DFT results

formula	symmetry	system	theory	remark	result
tetragonal S4Y5Zn	I4/m, tetragonal	-	r²SCAN	-	bulk modulus 84 GPa
NiCo(PO4)2	P21/m	-	r²SCAN+U	-	total magnetic moment per atom 0.00 μB/atom
trigonal CLu2	P-3m1, trigonal	-	r²SCAN	-	average DOS within approximately ±0.2 eV of the Fermi level 0.623 states/eV per atom; mean carrier speed at the Fermi energy 2.530 10⁵ m/s; G_Hill 28.93 GPa; Young's modulus E in the Hill approximation 76.95 GPa; c11 176.2 GPa; c12 53.19 GPa
C6H5O3N	P21	-	HSE	-	computed min. direct gap 3.82 eV; computed band gap including spin-orbit coupling 3.70 eV
NaBiCo2F8	Cmmm	-	r²SCAN+U	-	shortest Co–F distance 2.01 angstrom; shortest Bi–F distance 2.25 angstrom; shortest Na–F distance 2.26 angstrom
tetragonal Ge5Pr2Ru3	P4/mnc, tetragonal	-	r²SCAN	-	shortest Ru–Ge distance 2.50 angstrom; shortest Pr–Ge distance 2.91 angstrom
tetragonal Ga3NP2	I-4m2, tetragonal	(100) surface plane, t_film = 7.3 Å	SCAN+rVV10	doubtful: it includes the strain energy of another functional's geometry	E_surf 0.98 J m⁻²
La2MgAlSe5	Cmc21	-	r²SCAN+rVV10	-	average volume of lanthanum atoms by Bader partitioning 22.5 Å³; average volume of magnesium atoms by Bader partitioning 6.1 Å³; average volume of aluminum atoms by Bader partitioning 6.0 Å³; average volume of selenium atoms by Bader partitioning 32.7 Å³
RhSnS3	P21/m	-	r²SCAN+rVV10	-	interband ε2 at 3 eV 12; interband ε2 at 5 eV 7.6
Pd12Ag3Al	P4/mmm	-	r²SCAN	-	maximum ρλ over the transport axes 8.71 ×10⁻¹⁶ Ω m²
monoclinic As2Ge2Te5	Cm, monoclinic	-	HSE06 with spin-orbit coupling	-	HSE06 band gap including spin-orbit coupling 0.45 eV; VBM spin splitting (HSE06) 77 meV; CB-edge spin splitting Δc from HSE06 61 meV; linear spin-splitting coefficient at the conduction band minimum (HSE06) 0.82 eV Å; Rashba character of the spin texture around the conduction band minimum in HSE06 77 %; fraction of the CBM spin texture along a single axis (HSE06) 91 %
tetragonal InN7Sc6	I4/mmm, tetragonal	C(N) defect (site 3 of 4), with 14.3% carbon	SCAN+rVV10	doubtful	cell spin magnetic moment 0.308 Bohr magnetons; maximum local spin moment 0.079 Bohr magnetons
rhombohedral potassium lutetium sulfide	R-3m, rhombohedral	lattice fixed to that of KInS2	SOGGA	-	lowest q = 0 optical phonon frequency ν_opt (minus sign if imaginary) 105.2 cm⁻¹
rhombohedral Ga2Ru2V3	R-3m, rhombohedral	-	r²SCAN	-	zz component of the Ru electric-field-gradient tensor in its principal axis system 2.82 ×10²¹ V/m²; ηQ(Ru) 0.00; magnitude of e²qQ/h at the Ru site 31.4 MHz; Ru NQR frequency ν_NQR (highest line) 9.42 MHz; zz component of the Ga electric-field-gradient tensor in its principal axis system 3.38 ×10²¹ V/m²; ηQ(Ga) 0.00
Zn2PN3	Cmc21	electrons	r²SCAN+SOC	-	maximum S²σ/τ at 300 K 2.4 ×10¹⁰ W/(m K² s); maximum S²σ/τ at 600 K 6.5 ×10¹⁰ W/(m K² s); maximum S²σ/τ at 900 K 12 ×10¹⁰ W/(m K² s)
tetragonal Pt3Zn	I4/mmm, tetragonal	-	r²SCAN	-	shortest Pt–Zn distance 2.73 angstrom; closest Pt–Pt contact distance 2.74 angstrom